Compound, Symmetry, Functional, Remark, Bulk modulus B0 [GPa]
lanthanum rhodium germanide (LaRh2Ge2), I4/mmm, r2SCAN meta-GGA, -, 125
S6O18, R-3, r2SCAN+D4, -, 13
intermetallic MgZrIrCo, F-43m, MACE-MPA-0 (machine-learned potential), -, 141
intermetallic MnFe3Co, I4mm, SevenNet-l3i5 (machine-learned potential), doubtful: it relaxed to a cell whose proportions differ from the given one's by over 8%, 233
indium tin sulfide (InSnS3), P-31m, r2SCAN+rVV10, -, 32
cadmium zinc oxide (CdZn7O8), P3m1, r2SCAN meta-GGA, -, 142
La2Pd4Zn5, Fmmm, r2SCAN meta-GGA, -, 99
Zr2MoAl, P4/mmm, r2SCAN meta-GGA, -, 128
Fe4GaSb12, Im-3, r2SCAN meta-GGA, -, 74
intermetallic RuTiAl, I4mm, SevenNet-l3i5 (machine-learned potential), -, 155
intermetallic CaZnAl, P4/nmm, DFT (PBEsol), -, 47
intermetallic BaLaRh4, F-43m, r2SCAN meta-GGA, -, 126